DFT results

| compound | symmetry | functional | result |
|---|---|---|---|
| calcium peroxide (CaO2) | C2/c, no. 15 | PET-OMAD-S (machine-learned potential) | mean linear thermal expansion coefficient at 300 K 13.40 10⁻⁶/K; mean Grüneisen parameter at 300 K 1.410; heat capacity at constant pressure at 300 K 61.53 J/(mol K); entropy at 298.15 K 61.65 J/(mol K) |
| Y2Cu7 | R-3m, no. 166 | r2SCAN meta-GGA | energy above hull 24 meV/atom; cohesive energy 4.13 eV/atom; states at Fermi level 0.62 per eV per atom; unenhanced Sommerfeld coefficient 13.23 mJ/(mol K²); density 7.54 g/cm³ |